Computed values

At the r2SCAN level, TaNb3Se2 (space group No. 12) shows a magnetic moment of 0.00 μB/formula unit. At the r2SCAN level, Na2Pd3H9 (space group No. 164) shows a magnetic moment of 0.00 μB/formula unit. At the r²SCAN+rVV10 level, NaGeSi2BO8 (space group No. 2) shows a magnetic moment of 0.00 μB/formula unit. According to MS-PBEl, FeNb2Ga2 (space group No. 127) (remark: another spin order may be lower) has a magnetic moment of 2.14 μB/formula unit.